{"formula": "ScBN2", "sg": "P3m1", "xc": "PET-MAD-S 1.6 (machine-learned potential)", "unit-cell volume [Å³]": 41.37, "number of atoms in the cell": 4}
{"formula": "Pt2SSe3", "sg": "Cm", "xc": "r²SCAN+D3(BJ)", "conventional cell volume [Å³]": 245.8, "number of formula units Z": 2}
{"formula": "Y6Ge2TeSe3", "sg": "C2", "xc": "SevenNet-l3i5 (machine-learned potential)", "volume of the unit cell [Å³]": 618.8, "number of formula units Z": 2}
{"formula": "wurtzite CdS", "xc": "DFT-PBEsol", "unit cell volume [Å³]": 99.27, "number of formula units Z": 2}
{"formula": "Hg3(SO4)S2", "sg": "Cm", "xc": "rev-vdW-DF2", "unit-cell volume [Å³]": 379.2, "number of formula units Z": 2}
{"formula": "SrAuN", "sg": "P4/nmm", "xc": "DFT-PBEsol", "cell volume V (6 atoms) [Å³]": 109.9}
{"formula": "PuSi", "sg": "F-43m", "xc": "HISS", "remark": "not the ground state", "volume of the conventional unit cell [Å³]": 263.8, "number of atoms in the cell": 8}
{"formula": "YBiBr6", "sg": "R3", "xc": "DFT-PBE", "unit cell volume (hexagonal axes) [Å³]": 1017, "number of formula units Z": 3, "volume per atom [Å³]": 42.39}
{"formula": "hcp Ti", "xc": "SCAN", "unit-cell volume (2 atoms) [Å³]": 34.45}
{"formula": "ScCuSi", "sg": "P-62m", "xc": "DFT-PBE", "conventional cell volume [Å³]": 140.8, "number of formula units Z": 3, "volume per atom [Å³]": 15.65}
{"formula": "CI2OS", "sg": "P2_1/c", "xc": "rVV10", "unit cell volume (Z = 4) [Å³]": 563.4}
{"formula": "Cs2Fe3CoF10", "sg": "P-1", "xc": "PBE+U", "volume of the conventional unit cell [Å³]": 275.0, "number of formula units Z": 1, "volume per atom [Å³]": 17.19}
{"formula": "Tl6AsSbO6", "sg": "Cm", "xc": "DFT-PBE", "cell volume V [Å³]": 651.1, "number of atoms in the cell": 28}
{"formula": "Mg2CdC3N6", "sg": "C2/m", "xc": "DFT-PBEsol", "conventional cell volume [Å³]": 277.2, "number of formula units Z": 2}
{"formula": "Ca2TiGeN4", "sg": "I-4", "xc": "DFT-PBEsol", "remark": "doubtful: the cell's symmetry or starting geometry may have kept it from a lower structure", "cell volume [Å³]": 219.1, "number of atoms in the cell": 16, "volume per atom [Å³]": 13.69}
{"formula": "full-Heusler Co2FeSi", "xc": "RPBE", "unit cell volume (Z = 4) [Å³]": 182.6}
{"formula": "Hf5CrTe2", "sg": "I4/mcm", "xc": "r²SCAN+rVV10", "unit-cell volume [Å³]": 661.1, "number of formula units Z": 4}
{"formula": "L21 Co2FeAl", "xc": "DFT-PBEsol", "unit-cell volume (16 atoms) [Å³]": 177.9}
{"formula": "ThIr3B2", "sg": "P6/mmm", "xc": "PET-MAD-S 1.6 (machine-learned potential)", "volume of the conventional unit cell (Z = 1) [Å³]": 83.65, "volume per atom [Å³]": 13.94}
{"formula": "Ni2AuSn4", "sg": "C2/m", "xc": "DFT-PBEsol", "volume of the conventional unit cell [Å³]": 271.9, "number of formula units Z": 2, "volume per atom [Å³]": 19.42}
{"formula": "CsSrCaO6Br", "sg": "R3", "xc": "DFT (r2SCAN)", "unit cell volume (hexagonal axes, 30 atoms) [Å³]": 491.1}
{"formula": "AlZr3N2", "sg": "P6_3/mmc", "xc": "r²SCAN+rVV10", "unit cell volume [Å³]": 177.7, "number of atoms in the cell": 12, "volume per atom [Å³]": 14.81}
{"formula": "AgC6F5", "sg": "Cmcm", "xc": "HSE06+D3", "volume of the unit cell [Å³]": 645.2, "number of formula units Z": 4}
{"formula": "Li2SiP2", "sg": "Cc", "xc": "hybrid DFT (HSE06)", "cell volume V [Å³]": 341.2, "number of formula units Z": 4}
{"formula": "Li3Pt2Bi", "sg": "P-4m2", "xc": "DFT-PBE", "volume of the unit cell [Å³]": 121.7, "number of formula units Z": 1}
{"formula": "Sr3MoTe5", "sg": "P-1", "xc": "r²SCAN+rVV10", "cell volume (36 atoms) [Å³]": 1202}
{"formula": "Hf2Zr2As", "sg": "P-3m1", "xc": "SevenNet-l3i5 (machine-learned potential)", "conventional cell volume (Z = 1) [Å³]": 114.6}
{"formula": "In2(CN2)3", "sg": "R-3c", "xc": "r²SCAN+rVV10", "volume of the unit cell (hexagonal axes, 66 atoms) [Å³]": 916.7, "volume per atom [Å³]": 13.89}
{"formula": "In4Ga2AlAs7", "sg": "C2", "xc": "DFT-PBEsol", "unit cell volume (Z = 2) [Å³]": 720.4}
{"formula": "Sr2ZnN2", "sg": "I4/mmm", "xc": "PET-OMat-S (machine-learned potential)", "unit cell volume (Z = 2) [Å³]": 194.6, "volume per atom [Å³]": 19.46}
{"formula": "brownmillerite-type Sr2Co2O5", "sg": "Ima2", "xc": "r²SCAN+U, at 300 K with vibrations", "unit-cell volume (Z = 4) [Å³]": 482.8, "volume per atom [Å³]": 13.41}
{"formula": "Mn3Fe2SiO8", "sg": "P3m1", "xc": "r²SCAN+U", "conventional cell volume (14 atoms) [Å³]": 158.9}